Computed values

compound; space group; system; theory; superconducting transition temperature from anisotropic Eliashberg theory in r2SCAN, including any correction for spin-orbit coupling [K]
Ti4MgN5; I4/m, tetragonal; spin-orbit: if heavy; anisotropic Eliashberg theory in r2SCAN; 2.3